DFT results

formula; space group; functional; result
La4OP2Sb; Cmcm; r2SCAN+rVV10; "unscreened plasma energy of free electrons 2.08 eV; least unscreened plasma energy over polarisations 0.91 eV; lowest plasmon 12.27 eV; sunlight absorbed by an opaque piece 68 %; daylight through a 10 nm film 47 %; width of hyperbolic range 0.00 eV"
AlMgZn; P-62m; DFT-r2SCAN; "unscreened plasma energy of free electrons 6.84 eV; least unscreened plasma energy over polarisations 6.63 eV; lowest plasmon 13.14 eV; plasmonic quality −ε1/ε2 at 633 nm 0.88; sunlight absorbed by an opaque piece 22 %; daylight through a 10 nm film 14 %"
MgPt4Zn2Zr; P4/mmm; DFT-r2SCAN; "unscreened plasma energy of free electrons 5.54 eV; least unscreened plasma energy over polarisations 2.71 eV; lowest plasmon 12.87 eV; plasmonic quality −ε1/ε2 at 633 nm 0.10; sunlight absorbed by an opaque piece 40 %; daylight through a 10 nm film 27 %"
Ir2MgTi2; P4/mbm; DFT-r2SCAN; "unscreened plasma energy of free electrons 4.18 eV; least unscreened plasma energy over polarisations 3.72 eV; lowest plasmon 12.57 eV; sunlight absorbed by an opaque piece 47 %; daylight through a 10 nm film 19 %; width of hyperbolic range 0.00 eV"
Al3Pd4Sr2; Cmce; DFT-r2SCAN; "unscreened plasma energy of free electrons 3.57 eV; least unscreened plasma energy over polarisations 3.08 eV; lowest plasmon 13.12 eV; plasmonic quality −ε1/ε2 at 633 nm 0.53; sunlight absorbed by an opaque piece 36 %; daylight through a 10 nm film 36 %"
CoNiZnAl; P4mm; DFT-r2SCAN; "unscreened plasma energy of free electrons 4.41 eV; least unscreened plasma energy over polarisations 3.56 eV; lowest plasmon 16.89 eV; plasmonic quality −ε1/ε2 at 633 nm 0.36; sunlight absorbed by an opaque piece 42 %; daylight through a 10 nm film 31 %"
P2TeY3; P-3m1; DFT-r2SCAN; "unscreened plasma energy of free electrons 3.38 eV; least unscreened plasma energy over polarisations 1.71 eV; lowest plasmon 16.30 eV; interband onset 0.68 eV; sunlight absorbed by an opaque piece 64 %; daylight through a 10 nm film 60 %"
BiIn15; P-6m2; DFT-r2SCAN; "unscreened plasma energy of free electrons 7.04 eV; least unscreened plasma energy over polarisations 6.88 eV; lowest plasmon 11.06 eV; plasmonic quality −ε1/ε2 at 633 nm 2.9; sunlight absorbed by an opaque piece 9 %; daylight through a 10 nm film 14 %"
Sc2Cu3Zn; P63/mmc; DFT-r2SCAN; "unscreened plasma energy of free electrons 4.15 eV; least unscreened plasma energy over polarisations 4.08 eV; lowest plasmon 12.79 eV; plasmonic quality −ε1/ε2 at 633 nm 0.31; sunlight absorbed by an opaque piece 36 %; daylight through a 10 nm film 30 %"
CuGe3Pt4Y2; P-4m2; DFT-r2SCAN; "unscreened plasma energy of free electrons 4.26 eV; least unscreened plasma energy over polarisations 3.15 eV; lowest plasmon 15.22 eV; plasmonic quality −ε1/ε2 at 633 nm 0.26; sunlight absorbed by an opaque piece 44 %; daylight through a 10 nm film 36 %"
Cs2Sb2Sn2Te; C2/m; r2SCAN+rVV10; "unscreened plasma energy of free electrons 2.16 eV; least unscreened plasma energy over polarisations 0.73 eV; lowest plasmon 2.01 eV; width of clear window above plasmon 0.00 eV; sunlight absorbed by an opaque piece 66 %; daylight through a 10 nm film 55 %"
GaNi6Y2; C2/m; DFT-r2SCAN; "unscreened plasma energy of free electrons 2.98 eV; least unscreened plasma energy over polarisations 2.62 eV; lowest plasmon 13.25 eV; plasmonic quality −ε1/ε2 at 633 nm 0.23; sunlight absorbed by an opaque piece 39 %; daylight through a 10 nm film 26 %"